Computed values

## Ca2Pt4Zn3 (space group Cmce)
r²SCAN results
single-crystal elastic constant C44: 48.7 GPa
single-crystal elastic constant C55: 63.9 GPa
single-crystal elastic constant C66: 23.7 GPa

## NiCu₄Al₅ (space group C2/m)
r²SCAN results
single-crystal elastic constant C11: 239 GPa
single-crystal elastic constant C12: 70.7 GPa
single-crystal elastic constant C13: 77.5 GPa
single-crystal elastic constant C22: 261 GPa
single-crystal elastic constant C23: 86.3 GPa
single-crystal elastic constant C33: 242 GPa

## Ba₇Pt₅ (space group C2/m)
r²SCAN results
single-crystal elastic constant C11: 51.8 GPa
single-crystal elastic constant C12: 26.5 GPa
single-crystal elastic constant C13: 22.1 GPa
single-crystal elastic constant C22: 53.7 GPa
single-crystal elastic constant C23: 18.9 GPa
single-crystal elastic constant C33: 48.7 GPa

## CuAlHfS₄ (space group Imma)
r²SCAN results
single-crystal elastic constant C11: 159 GPa
single-crystal elastic constant C12: 44.7 GPa
single-crystal elastic constant C13: 75.7 GPa
single-crystal elastic constant C22: 171 GPa
single-crystal elastic constant C23: 66.3 GPa
single-crystal elastic constant C33: 126 GPa

## Sc₇Mg₅ (space group Cm)
r²SCAN results
single-crystal elastic constant C11: 81.9 GPa
single-crystal elastic constant C12: 46.7 GPa
single-crystal elastic constant C13: 15.4 GPa
single-crystal elastic constant C22: 80.6 GPa
single-crystal elastic constant C23: 21.2 GPa
single-crystal elastic constant C33: 108 GPa

## Ba₃Ag₃InTe₆ (space group Cmc2₁)
r2SCAN+rVV10 results
single-crystal elastic constant C44: 13.5 GPa
single-crystal elastic constant C55: 19.2 GPa
single-crystal elastic constant C66: 21.5 GPa

## Y₂CoPdO₆ (space group P2₁/c)
r2SCAN+U results
single-crystal elastic constant C46: 5.6 GPa

## Au₃HfTe₄ (space group P4̄3m)
r2SCAN+rVV10 results
single-crystal elastic constant C11: 53.2 GPa
single-crystal elastic constant C12: 22.2 GPa
single-crystal elastic constant C44: 16.8 GPa

## YCoB₅O₁₀ (space group P2₁/c)
r2SCAN+U results
single-crystal elastic constant C46: -13.6 GPa

## LiCu₂BP₂O₈(OH)₂ (space group C2/c)
r²SCAN results
single-crystal elastic constant C11: 121 GPa
single-crystal elastic constant C12: 20.1 GPa
single-crystal elastic constant C13: 48.5 GPa
single-crystal elastic constant C22: 125 GPa
single-crystal elastic constant C23: 43.7 GPa
single-crystal elastic constant C33: 174 GPa

## AlP₃ (space group R3̄m)
r²SCAN results
single-crystal elastic constant C11: 179 GPa
single-crystal elastic constant C12: 50.9 GPa
single-crystal elastic constant C13: 33.1 GPa
single-crystal elastic constant C33: 105 GPa
single-crystal elastic constant C44: 24.6 GPa
single-crystal elastic constant C14: -2.7 GPa

## Mn₂HfTe₄ (space group C2/m)
r2SCAN+rVV10 results
single-crystal elastic constant C46: 0.2 GPa

## CrCo6Al5 (space group Cmmm)
r²SCAN results
single-crystal elastic constant C11: 368 GPa
single-crystal elastic constant C12: 51.0 GPa
single-crystal elastic constant C13: 128 GPa
single-crystal elastic constant C22: 373 GPa
single-crystal elastic constant C23: 123 GPa
single-crystal elastic constant C33: 335 GPa

## BaAgF4 (space group C2/c)
r²SCAN results
single-crystal elastic constant C44: 36.7 GPa
single-crystal elastic constant C55: 17.8 GPa
single-crystal elastic constant C66: 10.8 GPa
single-crystal elastic constant C15: -1.3 GPa
single-crystal elastic constant C25: 4.4 GPa
single-crystal elastic constant C35: -14.6 GPa

## Y₃Ga₅SiO₁₄ (space group P3)
r²SCAN results
single-crystal elastic constant C15: 16.3 GPa

## ZrTi₂Sn (space group Cmcm)
r²SCAN results
single-crystal elastic constant C44: 65.9 GPa
single-crystal elastic constant C55: 111 GPa
single-crystal elastic constant C66: 66.7 GPa

## Ti₃NbRu₄ (space group Pmmm)
r²SCAN results
single-crystal elastic constant C44: 150 GPa
single-crystal elastic constant C55: 92.9 GPa
single-crystal elastic constant C66: 92.9 GPa

## CaScNi₂Ge₂ (space group P3̄m1)
r²SCAN results
single-crystal elastic constant C11: 208 GPa
single-crystal elastic constant C12: 66.0 GPa
single-crystal elastic constant C13: 41.4 GPa
single-crystal elastic constant C33: 119 GPa
single-crystal elastic constant C44: 39.2 GPa
single-crystal elastic constant C14: 9.0 GPa

## SrAu₂SnS₄ (space group I222)
r2SCAN+rVV10 results
single-crystal elastic constant C44: 2.1 GPa
single-crystal elastic constant C55: 15.8 GPa
single-crystal elastic constant C66: 6.6 GPa

## hP16-tungsten triboride (space group P6₃/mmc)
r²SCAN results
single-crystal elastic constant C11: 667 GPa
single-crystal elastic constant C12: 106 GPa
single-crystal elastic constant C13: 168 GPa
single-crystal elastic constant C33: 489 GPa
single-crystal elastic constant C44: 275 GPa

## LiUO₂(BO₃) (space group P2₁/c)
r²SCAN results
single-crystal elastic constant C44: 43.6 GPa
single-crystal elastic constant C55: 27.1 GPa
single-crystal elastic constant C66: 34.5 GPa
single-crystal elastic constant C15: 4.1 GPa
single-crystal elastic constant C25: 4.0 GPa
single-crystal elastic constant C35: -38.0 GPa

## TiPdPtZn (space group I-4m2)
r²SCAN results
single-crystal elastic constant C11: 232 GPa
single-crystal elastic constant C12: 177 GPa
single-crystal elastic constant C13: 158 GPa
single-crystal elastic constant C33: 280 GPa
single-crystal elastic constant C44: 91.0 GPa
single-crystal elastic constant C66: 130 GPa

## BaCrC (space group P4/nmm)
r2SCAN+rVV10 results
single-crystal elastic constant C11: 115 GPa
single-crystal elastic constant C12: 4.3 GPa
single-crystal elastic constant C13: 20.3 GPa
single-crystal elastic constant C33: 65.3 GPa
single-crystal elastic constant C44: 3.4 GPa
single-crystal elastic constant C66: 66.7 GPa

## Mg₂ScTaO₆ (space group R3)
r²SCAN results
single-crystal elastic constant C15: -6.8 GPa

## BaYBS4 (space group P21/m)
r²SCAN results
remark: elastically unstable
single-crystal elastic constant C11: 89.3 GPa
single-crystal elastic constant C12: 30.4 GPa
single-crystal elastic constant C13: 32.6 GPa
single-crystal elastic constant C22: 91.2 GPa
single-crystal elastic constant C23: 27.5 GPa
single-crystal elastic constant C33: 109 GPa

## LiPrSn (space group P6₃mc)
r²SCAN results
single-crystal elastic constant C11: 107 GPa
single-crystal elastic constant C12: 22.8 GPa
single-crystal elastic constant C13: 29.4 GPa
single-crystal elastic constant C33: 83.9 GPa
single-crystal elastic constant C44: 46.1 GPa

## Ca₂PdCu₂ (space group Immm)
r²SCAN results
single-crystal elastic constant C44: 20.0 GPa
single-crystal elastic constant C55: 11.1 GPa
single-crystal elastic constant C66: 44.7 GPa

## Ag₄Al₅ (space group P1̄)
r²SCAN results
single-crystal elastic constant C24: -1.0 GPa
single-crystal elastic constant C25: -10.0 GPa
single-crystal elastic constant C26: 1.5 GPa
single-crystal elastic constant C34: 1.0 GPa
single-crystal elastic constant C35: 1.1 GPa
single-crystal elastic constant C36: -0.2 GPa

## TaNiRuPt (space group Pmmm)
r²SCAN results
single-crystal elastic constant C44: 183 GPa
single-crystal elastic constant C55: 172 GPa
single-crystal elastic constant C66: 180 GPa

## KPrSiS₄ (space group P2₁)
r2SCAN+rVV10 and r2SCAN results
single-crystal elastic constant C44: 11.2 GPa
single-crystal elastic constant C55: 15.8 GPa
single-crystal elastic constant C66: 15.2 GPa
single-crystal elastic constant C15: -11.2 GPa
single-crystal elastic constant C25: 0.9 GPa
single-crystal elastic constant C35: 0.2 GPa

## Cs₃ScSb₂ (space group Ibam)
r2SCAN+rVV10 results
single-crystal elastic constant C11: 19.1 GPa
single-crystal elastic constant C12: 9.3 GPa
single-crystal elastic constant C13: 5.1 GPa
single-crystal elastic constant C22: 24.1 GPa
single-crystal elastic constant C23: 10.8 GPa
single-crystal elastic constant C33: 37.9 GPa

## Pb2P2O7 (space group P-1)
r²SCAN results
single-crystal elastic constant C44: 19.1 GPa
single-crystal elastic constant C55: 13.6 GPa
single-crystal elastic constant C66: 16.3 GPa
single-crystal elastic constant C14: 3.7 GPa
single-crystal elastic constant C15: 4.3 GPa
single-crystal elastic constant C16: 1.5 GPa